Calculated properties

Q: What does DFT (r2SCAN) give for CaIrAl4 (Pmma, no. 51)?
A: The unit-cell volume is 223.4 Å³ and the number of atoms in the cell is 12.

Q: What does Stillinger-Weber (force field) give for HgZn3Te4 (Amm2, no. 38)?
A: The cell volume is 473.8 Å³, the number of formula units Z is 2 and the volume per atom is 29.61 Å³.